First-principles data

Formula & Space group & Theory & Remark & Formation energy [eV per atom] \\
\hline
trigonal TaRe3S5Te3 & No. 156 & HSE06+D3(BJ) & doubtful: it includes the strain energy of another functional's geometry & -0.4 \\